First-principles data

When TlIO4 (space group I41/a) is calculated with hybrid DFT (HSE06), the calculated electronic band gap is 3.18 eV.

When Cs2Li3I5 (space group C2/m) is calculated with r2SCAN+rVV10, the E_hull is 0.0 meV per atom, the cohesive energy of the solid is 2.91 eV per atom, the crystallographic density Dx is 4.04 g/cc and the ΔHf (incl. SOC) is -1.526 eV per atom.

We ran PBEsol+DMFT on tetragonal tetrapalladium sulfide (space group P-421c) and found that its calculated electronic band gap is 0.00 eV.

When monoclinic BeCdZn2Te4 (beryllium cadmium zinc telluride) (space group Cm) is calculated with hybrid DFT (HSE06), the calculated lowest direct bandgap is 2.271 eV.

When rhombohedral MgGeB2O6 (space group R-3) is calculated with DFT (r2SCAN), the splitting of the top two valence bands is 0.00 eV.

We ran r2SCAN+rVV10 on triclinic C15H14N4O5 (space group P-1) and found that its E_hull is 237 meV per atom, its cohesive energy of the solid is 5.05 eV per atom and its crystallographic density Dx is 1.57 g/cc.

When Cu9Fe9S16 (space group P-42m) is calculated with r2SCAN + spin-orbit coupling, the spin magnetization is 0.06 T.

We ran DD-RSH-CAM on W_{Ta} in monoclinic Sr2TaN3 (strontium tantalum nitride) (space group C2/c) and found that its (1+/0) charge transition level above the VBM is 3.15 eV, its (1+/0) charge transition level below the CBM is 0.85 eV, its (0/1−) charge transition level above the VBM is 3.50 eV and its (0/1−) charge transition level below the CBM is 0.50 eV.

When monoclinic MnCsP4O12 (space group P21) is calculated with r2SCAN+U, the me* along [101] is 11 mₑ.

When rhombohedral InRuF6 (indium ruthenium fluoride) (space group R-3) is calculated with DFT (r2SCAN), the conduction-band density-of-states effective mass is 24 mₑ, the Nc at 300 K is 3e+21 cm⁻³, the energy of the next same-spin conduction band above the lowest conduction band is 1.05 eV, the energy distance to the bottom of the conduction band of opposite spin is 0.85 eV, the hole effective mass is 15 mₑ and the hole DOS effective mass is 20 mₑ.

When orthorhombic ordered Sn0.4Ge0.6Se0.4Te0.6 (space group Imm2) is calculated with DFT (PBEsol), the unit-cell parameter a is 4.162 angstrom, the b-axis lattice constant is 5.962 angstrom, the lattice parameter c is 21.31 angstrom, the crystallographic density Dx is 6.255 g/cc and the average nearest-neighbor distance is 2.833 angstrom.

When TiTaSi (space group P-62m) is calculated with DFT (r2SCAN), the modulus of rigidity (G) is 104 GPa, the E-modulus is 264 GPa, the negative ratio of transverse to axial strain is 0.27, the crystallographic density Dx is 9.09 g/cc, the bulk modulus of elasticity is 190 GPa and the universal anisotropy factor AU is 0.16.

When electrons in the conduction band of hexagonal intermetallic CaZnSn (space group P63/mmc) is calculated with HSE06 + spin-orbit coupling, the (S²σ/τ)_max at T = 300 K is 19 ×10¹⁰ W/(m K² s), the (S²σ/τ)_max at T = 600 K is 61 ×10¹⁰ W/(m K² s) and the (S²σ/τ)_max at T = 900 K is 100 ×10¹⁰ W/(m K² s).

When lacunar spinel V4AlS8 (space group F-43m) is calculated with hybrid DFT (HSE06), the conduction-band density-of-states effective mass is 0.66 mₑ, the Nc at 300 K is 1.3e+19 cm⁻³, the hole effective mass is 1.5 mₑ, the hole DOS effective mass is 2.9 mₑ and the effective density of states in the valence band at 300 K is 1.2e+20 cm⁻³.

We ran PBEsol+DMFT at 600 K with a fixed double counting on trigonal TlV4LiC42S8 (space group P3) (double counting: fixed, bands: pbesol, kelvin: 600) and found that its DMFT magnetic-ion character of the band-edge states (lesser of the two edge values, 0 if there is no gap or a broad band defines it) is 0.00 %.

We ran r2SCAN+rVV10 on CdZrCl6 (space group P-31m) and found that its mh* (ab plane) is 2.5 mₑ and its hole mass parallel to the c-axis is 5.3 mₑ.